r²SCAN run on Mg4Co2In5 in #10 finished: elastic constant C11 = 89.8 GPa, elastic constant C12 = 40.8 GPa, elastic constant C13 = 41.7 GPa, elastic constant C22 = 79.0 GPa, elastic constant C23 = 31.5 GPa, elastic constant C33 = 106 GPa
r²SCAN run on TiCrAs2 in #164 finished: elastic constant C11 = 173 GPa, elastic constant C12 = 64.1 GPa, elastic constant C13 = 76.6 GPa, elastic constant C33 = 181 GPa, elastic constant C44 = 109 GPa, elastic constant C14 = 4.0 GPa